Simulation summary

Compound & Space group & System & Theory & Remark & Result \\
\hline
AgCd$_{2}$GaSe$_{2}$S$_{2}$ & Cm, no. 8 & T = 300 K & r2SCAN+rVV10 & - & lattice thermal conductivity (κ$_{l}$) along [100] 0.76 W/(m K); b-axis lattice thermal conductivity 1.2 W/(m K); lattice thermal conductivity κ$_{l}$ in the c direction 0.92 W/(m K) \\
TaPt$_{3}$ & Pmmn, no. 59 & T = 600 K & DFT-r2SCAN & metallic, and in good metals electrons carry most of the heat; by r2SCAN, their part is 22 W/(m K) at 300 K; the lattice part leaves out scattering by electrons, so may be too high & lattice thermal conductivity (κ$_{l}$) along [100] 3.0 W/(m K); b-axis lattice thermal conductivity 3.2 W/(m K); lattice thermal conductivity κ$_{l}$ in the c direction 2.6 W/(m K) \\
Na$_{3}$BiO$_{4}$ & P2/c, no. 13 & T = 300 K & DFT-r2SCAN & - & lattice thermal conductivity (κ$_{l}$) along [100] 2.9 W/(m K); b-axis lattice thermal conductivity 2.4 W/(m K); lattice thermal conductivity κ$_{l}$ in the c direction 3.4 W/(m K) \\
BaBi$_{6}$O$_{4}$(PO$_{4}$)$_{4}$ & P-1, no. 2 & T = 300 K & DFT-r2SCAN & - & phonon thermal conductivity 0.90 W/(m K); lattice contribution to thermal conductivity in the isotopically pure limit 0.90 W/(m K); κ$_{L}$ at 100 nm grain size 0.84 W/(m K); lattice contribution to the thermal diffusivity 0.42 mm²/s; C$_{V}$ per unit volume 2.15 MJ/(m³ K); mode-heat-capacity-weighted average anharmonic linewidth as a percentage of frequency 5.2 \\
CuCd$_{2}$GaTe$_{4}$ & I-42m, no. 121 & T = 300 K & r2SCAN+rVV10 & - & phonon thermal conductivity 4.3 W/(m K); lattice contribution to thermal conductivity in the isotopically pure limit 4.3 W/(m K); κ$_{L}$ at 100 nm grain size 2.3 W/(m K); lattice contribution to the thermal diffusivity 3.3 mm²/s; C$_{V}$ per unit volume 1.31 MJ/(m³ K); mode-heat-capacity-weighted average anharmonic linewidth as a percentage of frequency 1.8 \\
Tb$_{3}$WO$_{6}$(BO$_{3}$) & P6$_{3}$, no. 173 & T = 600 K & DFT-r2SCAN & - & phonon thermal conductivity 1.8 W/(m K); lattice contribution to thermal conductivity in the isotopically pure limit 1.8 W/(m K); κ$_{L}$ at 100 nm grain size 1.6 W/(m K); lattice contribution to the thermal diffusivity 0.57 mm²/s; C$_{V}$ per unit volume 3.12 MJ/(m³ K); mode-heat-capacity-weighted average anharmonic linewidth as a percentage of frequency 5.2 \\
Sr$_{2}$BiAlS$_{5}$ & Cmc2$_{1}$, no. 36 & T = 300 K & DFT-r2SCAN & - & phonon thermal conductivity 1.5 W/(m K); lattice contribution to thermal conductivity in the isotopically pure limit 1.5 W/(m K); κ$_{L}$ at 100 nm grain size 1.2 W/(m K); lattice contribution to the thermal diffusivity 0.94 mm²/s; C$_{V}$ per unit volume 1.55 MJ/(m³ K); mode-heat-capacity-weighted average anharmonic linewidth as a percentage of frequency 2.9 \\
FePS & Pmn2$_{1}$, no. 31 & T = 300 K & DFT-r2SCAN & metallic, and in good metals electrons carry most of the heat; the lattice part leaves out scattering by electrons, so may be too high & phonon thermal conductivity 44 W/(m K); lattice contribution to thermal conductivity in the isotopically pure limit 46 W/(m K); κ$_{L}$ at 100 nm grain size 26 W/(m K); lattice contribution to the thermal diffusivity 17 mm²/s; C$_{V}$ per unit volume 2.54 MJ/(m³ K); mode-heat-capacity-weighted average anharmonic linewidth as a percentage of frequency 0.22 \\
Cs$_{2}$Ag$_{2}$TiS$_{4}$ & P4$_{2}$/mcm, no. 132 & T = 300 K & r2SCAN+rVV10 & - & lattice thermal conductivity (κ$_{l}$) along [100] 1.1 W/(m K); b-axis lattice thermal conductivity 1.1 W/(m K); lattice thermal conductivity κ$_{l}$ in the c direction 0.72 W/(m K) \\
GdF$_{3}$ & Pnma, no. 62 & T = 300 K & DFT-r2SCAN & - & phonon thermal conductivity 4.1 W/(m K); lattice contribution to thermal conductivity in the isotopically pure limit 4.1 W/(m K); κ$_{L}$ at 100 nm grain size 3.1 W/(m K); lattice contribution to the thermal diffusivity 1.4 mm²/s; C$_{V}$ per unit volume 2.87 MJ/(m³ K); mode-heat-capacity-weighted average anharmonic linewidth as a percentage of frequency 2.8 \\
SrBiCuOSe$_{2}$ & P2$_{1}$/m, no. 11 & T = 300 K & DFT-r2SCAN & - & phonon thermal conductivity 1.0 W/(m K); lattice contribution to thermal conductivity in the isotopically pure limit 1.0 W/(m K); κ$_{L}$ at 100 nm grain size 0.84 W/(m K); lattice contribution to the thermal diffusivity 0.57 mm²/s; C$_{V}$ per unit volume 1.77 MJ/(m³ K); mode-heat-capacity-weighted average anharmonic linewidth as a percentage of frequency 7.1 \\
CuPdP$_{2}$O$_{7}$ & C2/c, no. 15 & T = 600 K & DFT-r2SCAN & - & phonon thermal conductivity 2.4 W/(m K); lattice contribution to thermal conductivity in the isotopically pure limit 2.4 W/(m K); κ$_{L}$ at 100 nm grain size 2.1 W/(m K); lattice contribution to the thermal diffusivity 0.82 mm²/s; C$_{V}$ per unit volume 2.94 MJ/(m³ K); mode-heat-capacity-weighted average anharmonic linewidth as a percentage of frequency 3.8 \\
CaLa$_{2}$F$_{8}$ & C2/m, no. 12 & T = 300 K & DFT-r2SCAN & - & phonon thermal conductivity 2.0 W/(m K); lattice contribution to thermal conductivity in the isotopically pure limit 2.0 W/(m K); κ$_{L}$ at 100 nm grain size 1.7 W/(m K); lattice contribution to the thermal diffusivity 0.73 mm²/s; C$_{V}$ per unit volume 2.73 MJ/(m³ K); mode-heat-capacity-weighted average anharmonic linewidth as a percentage of frequency 5.6 \\
Sr$_{2}$CaF$_{6}$ & Immm, no. 71 & T = 300 K & DFT-r2SCAN & - & lattice thermal conductivity (κ$_{l}$) along [100] 5.6 W/(m K); b-axis lattice thermal conductivity 5.1 W/(m K); lattice thermal conductivity κ$_{l}$ in the c direction 5.1 W/(m K) \\
PtSnS$_{4}$ & C2/m, no. 12 & T = 300 K & r2SCAN+rVV10 & - & lattice thermal conductivity (κ$_{l}$) along [100] 3.7 W/(m K); b-axis lattice thermal conductivity 45 W/(m K); lattice thermal conductivity κ$_{l}$ in the c direction 36 W/(m K) \\
Hf$_{2}$ZrN$_{4}$ & Cmcm, no. 63 & T = 600 K & DFT-r2SCAN & - & phonon thermal conductivity 5.9 W/(m K); lattice contribution to thermal conductivity in the isotopically pure limit 5.9 W/(m K); κ$_{L}$ at 100 nm grain size 4.9 W/(m K); lattice contribution to the thermal diffusivity 1.8 mm²/s; C$_{V}$ per unit volume 3.20 MJ/(m³ K); mode-heat-capacity-weighted average anharmonic linewidth as a percentage of frequency 3.9 \\
Na2HPO4·H2O & P-1 & at 300 K & DFT-r2SCAN & - & lattice thermal conductivity (κ$_{l}$) along [100] 1.5 W/(m K); b-axis lattice thermal conductivity 2.0 W/(m K) \\
InGaO$_{3}$ & R-3, no. 148 & T = 600 K & DFT-r2SCAN & - & lattice thermal conductivity (κ$_{l}$) along [100] 5.2 W/(m K); b-axis lattice thermal conductivity 5.2 W/(m K); lattice thermal conductivity κ$_{l}$ in the c direction 5.7 W/(m K) \\
Sm$_{4}$Si$_{2}$O$_{7}$S$_{3}$ & I4$_{1}$/amd, no. 141 & T = 300 K & DFT-r2SCAN & - & phonon thermal conductivity 1.4 W/(m K); lattice contribution to thermal conductivity in the isotopically pure limit 1.4 W/(m K); κ$_{L}$ at 100 nm grain size 1.2 W/(m K); lattice contribution to the thermal diffusivity 0.66 mm²/s; C$_{V}$ per unit volume 2.07 MJ/(m³ K); mode-heat-capacity-weighted average anharmonic linewidth as a percentage of frequency 3.0 \\
CaInAlS4 & Cmcm & at 300 K & DFT-r2SCAN & - & lattice thermal conductivity (κ$_{l}$) along [100] 4.7 W/(m K); b-axis lattice thermal conductivity 3.1 W/(m K); lattice thermal conductivity κ$_{l}$ in the c direction 6.9 W/(m K) \\
BaCaAg$_{2}$As$_{2}$ & P-3m1, no. 164 & T = 300 K & r2SCAN+rVV10 & - & lattice thermal conductivity (κ$_{l}$) along [100] 2.2 W/(m K); b-axis lattice thermal conductivity 2.2 W/(m K); lattice thermal conductivity κ$_{l}$ in the c direction 1.4 W/(m K) \\
NaScP$_{2}$S$_{6}$ & Fdd2, no. 43 & T = 600 K & DFT-r2SCAN & - & lattice thermal conductivity (κ$_{l}$) along [100] 0.46 W/(m K); b-axis lattice thermal conductivity 0.73 W/(m K); lattice thermal conductivity κ$_{l}$ in the c direction 0.98 W/(m K) \\
CrSnSe$_{3}$ & P2$_{1}$/m, no. 11 & T = 600 K & r2SCAN+rVV10 & metallic, and in good metals electrons carry most of the heat; the lattice part leaves out scattering by electrons, so may be too high & lattice thermal conductivity (κ$_{l}$) along [100] 2.1 W/(m K); b-axis lattice thermal conductivity 3.0 W/(m K); lattice thermal conductivity κ$_{l}$ in the c direction 0.52 W/(m K) \\
Te$_{4}$O$_{9}$ & R-3, no. 148 & T = 300 K & r2SCAN+rVV10 & - & lattice thermal conductivity (κ$_{l}$) along [100] 3.7 W/(m K); b-axis lattice thermal conductivity 3.7 W/(m K); lattice thermal conductivity κ$_{l}$ in the c direction 1.3 W/(m K) \\
Pa$_{6}$NpN$_{12}$ & R-3, no. 148 & T = 300 K & DFT-r2SCAN & - & phonon thermal conductivity 9.2 W/(m K); lattice contribution to thermal conductivity in the isotopically pure limit 9.2 W/(m K); κ$_{L}$ at 100 nm grain size 5.3 W/(m K); lattice contribution to the thermal diffusivity 4.0 mm²/s; C$_{V}$ per unit volume 2.28 MJ/(m³ K); mode-heat-capacity-weighted average anharmonic linewidth as a percentage of frequency 1.5 \\
Sc$_{2}$Zr$_{5}$O$_{13}$ & R3, no. 146 & T = 300 K & DFT-r2SCAN & - & phonon thermal conductivity 2.0 W/(m K); lattice contribution to thermal conductivity in the isotopically pure limit 2.0 W/(m K); κ$_{L}$ at 100 nm grain size 1.7 W/(m K); lattice contribution to the thermal diffusivity 0.72 mm²/s; C$_{V}$ per unit volume 2.74 MJ/(m³ K); mode-heat-capacity-weighted average anharmonic linewidth as a percentage of frequency 6.2 \\
LiCoAsO4 & Pnma & at 300 K & r2SCAN+U & - & phonon thermal conductivity 2.3 W/(m K); lattice contribution to thermal conductivity in the isotopically pure limit 2.3 W/(m K); κ$_{L}$ at 100 nm grain size 2.0 W/(m K); lattice contribution to the thermal diffusivity 0.82 mm²/s; C$_{V}$ per unit volume 2.84 MJ/(m³ K); mode-heat-capacity-weighted average anharmonic linewidth as a percentage of frequency 7.0 \\
Ru$_{2}$Al$_{3}$ & I4/mmm, no. 139 & T = 600 K & DFT-r2SCAN & metallic, and in good metals electrons carry most of the heat; by r2SCAN, their part is 87 W/(m K) at 300 K; the lattice part leaves out scattering by electrons, so may be too high & lattice thermal conductivity (κ$_{l}$) along [100] 9.4 W/(m K); b-axis lattice thermal conductivity 9.4 W/(m K); lattice thermal conductivity κ$_{l}$ in the c direction 4.9 W/(m K) \\
Mg$_{3}$MnO$_{4}$ & Pmmm, no. 47 & T = 600 K & r2SCAN+U & - & lattice thermal conductivity (κ$_{l}$) along [100] 10 W/(m K); b-axis lattice thermal conductivity 8.2 W/(m K); lattice thermal conductivity κ$_{l}$ in the c direction 7.9 W/(m K) \\
Mg2(SeO3)F2 & Pnma & at 300 K & DFT-r2SCAN & - & lattice thermal conductivity (κ$_{l}$) along [100] 5.8 W/(m K); b-axis lattice thermal conductivity 8.3 W/(m K); lattice thermal conductivity κ$_{l}$ in the c direction 5.7 W/(m K) \\
LiH$_{2}$AsO$_{4}$ & Pna2$_{1}$, no. 33 & T = 300 K & DFT-r2SCAN & - & phonon thermal conductivity 1.9 W/(m K); lattice contribution to thermal conductivity in the isotopically pure limit 1.9 W/(m K); κ$_{L}$ at 100 nm grain size 1.5 W/(m K); lattice contribution to the thermal diffusivity 0.90 mm²/s; C$_{V}$ per unit volume 2.10 MJ/(m³ K); mode-heat-capacity-weighted average anharmonic linewidth as a percentage of frequency 4.7 \\
GeSi$_{7}$O$_{16}$ & P3$_{1}$21, no. 152 & T = 600 K & DFT-r2SCAN & - & lattice thermal conductivity (κ$_{l}$) along [100] 2.0 W/(m K); b-axis lattice thermal conductivity 2.0 W/(m K); lattice thermal conductivity κ$_{l}$ in the c direction 3.1 W/(m K) \\